BEEF-vdW predicts that tetragonal intermetallic Hf8Ti4Os3Ru [#139] (remark: doubtful: the cell and its end members may not have kept one structure) has a Hf2TiRu–Hf2TiOs mixing energy (P4/mmm endmembers as reference) of -0.768 meV per atom.